DFT results

At the r2SCAN level, Al5Ga4Zn (space group Pmmm, no. 47) shows a reflectivity (450 nm) of 93 %, a reflectivity (550 nm) of 93 %, a reflectivity (633 nm) of 92 % and a reflectivity (650 nm) of 92 %. At the r2SCAN level, Sc4Zn2InGa (space group R-3m) shows a reflectivity (450 nm) of 50 %, a reflectivity (550 nm) of 53 %, a reflectivity (633 nm) of 56 % and a reflectivity (650 nm) of 56 %. At the r2SCAN level, SmRh3C (space group Pm-3m) shows a reflectivity (450 nm) of 52 %, a reflectivity (550 nm) of 55 %, a reflectivity (633 nm) of 49 % and a reflectivity (650 nm) of 49 %. According to r2SCAN, TmFe2Ge2 (space group I4/mmm) has a reflectivity (450 nm) of 41 %, a reflectivity (550 nm) of 47 %, a reflectivity (633 nm) of 52 % and a reflectivity (650 nm) of 53 %.